HSE06 + SOC gives orthorhombic BiInTe in Pnma, orthorhombic a largest eigenvalue of the hole effective mass tensor of 3.6 m0, a density of states effective mass of holes of 0.84 m0 and a Nv at 300 K of 1.9e+19 cm⁻³.